Computed values

PBEsol predicts that TaFePtPd (I-4m2, no. 119) (remark: without LO-TO splitting) has a highest phonon wavenumber at q = 0 (without LO–TO splitting) of 185 1/cm.
r2SCAN+rVV10 gives the TiN(100)/HfGeO₄(001) interface a shortest nearest-neighbor distance across the interface of 1.94 angstrom and an interface dipole of -0.86 eV.
r2SCAN+rVV10 gives TlMnScSe₃ (Cmcm, no. 63) a formation energy relative to the convex hull of 30 meV per atom, a cohesive energy per atom of 4.27 eV per atom, a theoretical density of 6.05 g/cm³ and a ΔE_f with SOC of -1.224 eV per atom.
PET-OMat-S (machine-learned potential) predicts that Sr₂Pt₃ZnSb₄ (P-4m2, no. 115) has a wavenumber of the lowest-lying optical phonon at the Brillouin zone centre (negative if imaginary) of -57.55 1/cm.
HLE17 gives a 2D sheet of germanium monophosphide (GeP) (2L, parallel, top-layer P over bottom-layer Ge) an ionization potential (IP) of 6.6 eV.
HSE06 gives Ga(Zn) in AgZn₃GaS₅ (P1, no. 1) (1a position with (x, y, z) = (0.5, 0.34, 1.0)) (remark: further charges may be stable) a transition level ε(+/0) measured from the VBM of 2.82 eV and a transition level ε(+/0) measured down from the CBM of 0.04 eV.
r2SCAN predicts that SrIr₂Zn₅ (Immm, no. 71) has a L* (CIELAB colour) of 80, a CIELAB a* (+ red, − green) of -2, a CIELAB yellow-blue coordinate b* of 0.00 and a metric chroma C*_ab of 2.
r2SCAN+rVV10, without spin-orbit coupling, at 300 K gives CdBeSe2 (I-42d) a conduction-band density of states effective mass of 0.19 mₑ and a DOS effective mass m_d* for holes of 0.78 mₑ.
r2SCAN predicts that Oᵢ-Si(Ga) in beta-gallia has a transition level ε(+/-) measured from the VBM of 1.90 eV.
r2SCAN predicts that Zr₂Ir₃In₂ (R-3m, no. 166) has a bulk modulus of 162 GPa.
r2SCAN predicts that HfTaC (Pnma, no. 62) has a mean interband ε″ (800–2500 nm) of 23.
r2SCAN predicts that Ba₂LaAg₂TaO₈ (P4/mmm, no. 123) has a plasma frequency ω_p of 3.20 eV, a root-mean-square Fermi velocity of 7.35 ×10⁵ m/s, a figure of merit ρ_0λ of 38.3 ×10⁻¹⁶ Ω m², a minimum plasma frequency of 0.48 eV, a max. plasma freq. of 3.91 eV and a ρλ product along the best axis of 26.0 ×10⁻¹⁶ Ω m².
In the lab, MnTe (hexagonal, P63/mmc) shows a hole mass of 0.3 m_e (single crystal, 6e+18 carriers per cm³, 100 K, p-type, from thermopower and resistivity). r2SCAN+rVV10 gives rock-salt manganese(II) telluride (Fm-3m, no. 225) an electron density-of-states effective mass of 0.67 mₑ, an effective conduction band density of states (300 K) of 1.4e+19 cm^-3, a separation between the lowest conduction band and the next one of the same spin of 0.41 eV, a hole mass of 0.28 mₑ, a m*_DOS,h of 0.69 mₑ and an effective density of states at the valence band edge at 300 K of 1.4e+19 cm^-3.
r2SCAN+rVV10 predicts that C₈H₁₇B₁₀NO (P2₁, no. 4) has an average Bader volume per C atom of 10.4 Å³, an average Bader volume per H atom of 8.9 Å³, an average Bader volume per B atom of 5.6 Å³, an average Bader volume per O atom of 15.7 Å³ and an average Bader volume per N atom of 14.5 Å³.
r2SCAN gives a small electron polaron in K₂Ca₆Si₄O₁₅ (P2/c, no. 13) a polaron self-trapping energy of 0.37 eV, a level position below the CBM of 3.19 eV and a lattice deformation energy of 2.82 eV.
r2SCAN predicts that Fe₃Al₂Si₄ (Cmcm, no. 63) has a plasma frequency ω_p of 3.25 eV, a root-mean-square Fermi velocity of 5.53 ×10⁵ m/s, a figure of merit ρ_0λ of 26.5 ×10⁻¹⁶ Ω m², a minimum plasma frequency of 1.04 eV, a max. plasma freq. of 5.43 eV and a ρλ product along the best axis of 9.65 ×10⁻¹⁶ Ω m².
r2SCAN gives Ag₅ScF₈ (I-4, no. 82) a shear modulus μ of 7.5 GPa, an elastic modulus of 22.0 GPa, a Poisson's ratio σ of 0.46, a theoretical density of 6.77 g/cm³, a K of 81.2 GPa and an A_U of 1.8.
r2SCAN predicts that Zn₃InAlO₆ (R3m, no. 160) has a lattice contribution to the thermal conductivity at 300 K, maximized over direction (Boltzmann equation, r2SCAN functional) of 30.56 W/m-K.
r2SCAN+rVV10 predicts that InSnBi (I4mm) has a theoretical density of 8.77 g/cm³.
PBEsol predicts that Zn₃Al₂Te₆ (R3, no. 146) has an E_form of -0.4 eV per atom.
r2SCAN+rVV10 gives melt-quenched amorphous ZrLaMgHfOxNy (Zr:La:Mg:Hf = 34:31:24:11, O:N = 88:12) (remark: a learned potential made the glass) a mass per unit volume of 5.83 g/cm³.
r2SCAN predicts that V₄W₅Mo (P4/mmm, no. 123) has an E_form of -0.1 eV per atom.
PBEsol gives U2SOTe2 (P21/m) (2 + 2 superlattice) an average nearest-neighbor distance around O (CN = 4) of 2.282 angstrom and an average nearest-neighbor distance around S (CN = 4) of 2.696 angstrom.
r2SCAN with HSE06 band edges gives P on Si's site in Ga4SiO8 (C2/m) a number of singly occupied orbitals in the +1 charge state of 0.00, a number of singly occupied orbitals in the 0 charge state of 1 and a number of singly occupied orbitals in the -1 charge state of 0.00.